crystal	symmetry	theory	result
CsBr₃	Pnma	G0W0 with the Bethe-Salpeter equation (from r2SCAN)	G0W0-BSE energy of the first direct exciton 2.65 eV; calculated electron–hole binding energy counted in the optical gap E_opt 2.00 eV
LaNb3O6	R32	G0W0 with the Wannier-Mott model (from r2SCAN)	G0W0-BSE energy of the first direct exciton 2.29 eV
Lu₂InN₃	P3̄m1	G0W0 with the Wannier-Mott model (from r2SCAN)	G0W0-BSE energy of the first direct exciton 3.05 eV
RbAcS₂	R3̄m	G0W0 with the Bethe-Salpeter equation (from r2SCAN)	G0W0-BSE energy of the first direct exciton 4.15 eV; calculated electron–hole binding energy counted in the optical gap E_opt 0.48 eV
rhombohedral CsGeCl₃	-	G0W0 with the Wannier-Mott model (from r2SCAN)	G0W0-BSE energy of the first direct exciton 3.23 eV